| Compound | Space group | System | Functional | Result |
|---|---|---|---|---|
| CuZn5 | Amm2 | - | r2SCAN meta-GGA | formation energy from the elements -0.06 eV atom⁻¹ |
| ordered In1.5Ga0.5F3 | Fmmm | - | HSE06 + SOC | undoped a-axis Seebeck coefficient at 900 K -474 μV/K; intrinsic S_bb(900 K) 634 μV/K; Seebeck coefficient along c at zero doping and T = 900 K -727 μV/K |
| BeS | P42/mnm | -0.5% uniaxial strain along [001] | SevenNet-l3i5 (machine-learned potential) | cell volume per atom 15.1 Å³/atom |
| Hg2O(NO3) | P2_1/c | - | r2SCAN and r2SCAN+rVV10 | highest polar LO phonon frequency 1417 1/cm |